Calculated properties

1. Cs5SeI3 (P4/mmm): r2SCAN+rVV10 (remark: the crystal is unstable) ΔE for release of solid I 3.39 eV per I atom
2. ordered TeI0.5Br0.5 (No. 12): r2SCAN+D4 (remark: the crystal is unstable) ΔE for release of solid I 0.13 eV per I atom